Experimentally, ZnSe (F-43m) has a hole mass of 0.6 m_e (zincblende, 300 K). r2SCAN predicts that zinc-blende ZnSe [F-43m] has a hole effective mass (harmonic mean over directions) of 0.278 m₀.